We ran DFT (r2SCAN) on tetragonal Ca<sub>3</sub>Ni<sub>2</sub>O<sub>6</sub> [I4/mmm] and found that its unit cell volume is 255.6 Å³ and its number of formula units Z is 2.
When rhombohedral Ba<sub>4</sub>AsTe<sub>2</sub>Br [R-3m] is calculated with r2SCAN+rVV10, the unit cell volume (hexagonal axes, 24 atoms) is 987.8 Å³ and the volume per atom is 41.16 Å³.
When orthorhombic BaRhSn<sub>2</sub> [Cmcm] is calculated with DFT (r2SCAN), the unit cell volume is 429.8 Å³ and the number of formula units Z is 4.
When rhombohedral VZrC<sub>2</sub> [R-3m] is calculated with DFT-PBE, the unit cell volume (hexagonal axes) is 131.3 Å³ and the number of atoms in the cell is 12.
When Pb2CdTe3 [P-3m1] is calculated with MACE-MPA-0 (machine-learned potential), the unit cell volume is 198.1 Å³, the number of atoms in the cell is 6 and the volume per atom is 33.02 Å³.
When monoclinic Y<sub>3</sub>Al<sub>3</sub>In<sub>2</sub>N<sub>8</sub> [P2/m] is calculated with DFT (r2SCAN), the unit cell volume (16 atoms) is 195.6 Å³ and the volume per atom is 12.23 Å³.
When orthorhombic Zr<sub>3</sub>GaSe [Cmcm] is calculated with DFT (r2SCAN), the unit cell volume is 423.6 Å³ and the number of atoms in the cell is 20.
When ZrSiSe4 [I41/acd] is calculated with r2SCAN+rVV10, the unit cell volume is 2343 Å³ and the number of atoms in the cell is 96.
When monoclinic Mg<sub>2</sub>VO<sub>3</sub> [C2/m] is calculated with DFT (r2SCAN), the unit cell volume (Z = 6) is 342.0 Å³ and the volume per atom is 9.500 Å³.
We ran PET-OMat-S (machine-learned potential) on orthorhombic FeCoB<sub>2</sub> [Pmn2<sub>1</sub>] and found that its unit cell volume (8 atoms) is 62.90 Å³ and its volume per atom is 7.862 Å³.
When α-Ca is calculated with DFT-PBEsol, the unit cell volume is 162.4 Å³ and the number of atoms in the cell is 4.
When cubic spinel Zn2GeO4 [Fd-3m] is calculated with DFT (r2SCAN), the unit cell volume is 577.7 Å³, the number of atoms in the cell is 56 and the volume per atom is 10.32 Å³.
We ran N12 on triclinic NbRuNiCu [P-1] and found that its unit cell volume is 52.53 Å³, its number of formula units Z is 1 and its volume per atom is 13.13 Å³.
When monoclinic Ti<sub>4</sub>MoWC<sub>4</sub> [Pm] is calculated with TM, the unit cell volume is 115.4 Å³ and the number of formula units Z is 1.
We ran MACE-MPA-0 (machine-learned potential) on CdF2 [P42/mnm] and found that its unit cell volume (Z = 2) is 97.56 Å³.
When orthorhombic Ta<sub>3</sub>V<sub>3</sub>Rh<sub>2</sub> [Pmm2] is calculated with DFT (r2SCAN), the unit cell volume (Z = 1) is 122.3 Å³.